Calculated properties

| crystal | space group | system | theory | tensile surface stress averaged over directions [N/m] |
|---|---|---|---|---|
| LaMg3 | Fm-3m | (110) surface, ending in LaMg3 over LaMg3 | r²SCAN | 0.7 |
| MgTi2(PO4)3 | R-3c, rhombohedral | (11-26)-oriented surface, terminated by O over O and 4 O | r²SCAN | 2.3 |